Co6 Nb1 W1 (P-6m2) | PET-OMat-S (machine-learned potential) | cell volume per atom: 11.8 Å³ per atom
MgCdS2 (R3m) | PET-OMAD-S (machine-learned potential) | B0: 58 GPa
Tl12V4As2O21 (P-31m) | r2SCAN, averaged at 300 K | mean hole effective mass mh*: 1.16 mₑ
iodic acid (HIO3) (P212121) | HSE06 with spin-orbit coupling | proportion of conduction band edge spin polarization along one axis, HSE06 hybrid functional: 85 % | conduction-band-edge spin splitting calculated with HSE06: 115 meV | HSE06+SOC band gap: 4.34 eV | HSE06 spin-splitting energy ΔE at the VBM: 40 meV | HSE06 Rashba coefficient αR at the CBM: 0.69 eV Å | overall single-axis fraction of the CBM spin texture (HSE06): 72 %